Calculated properties

rSCAN gives InBP2 (space group P-4m2) (remark: doubtful: the cell and its end members may not have kept one structure) an alloy formation enthalpy from the F$\bar{4}$3m parent compounds InP and BP of 414.7 meV per atom.